Calculated properties

Formula & Space group & Functional & Result \\
\hline
monoclinic Co2GeSi & P21 & GGA-PBE & conventional cell volume 186.4 Å³; number of atoms in the cell 16 \\
SrBi2O6 & P-31m & r²SCAN+SOC & conventional cell volume 144.2 Å³; number of formula units Z 1 \\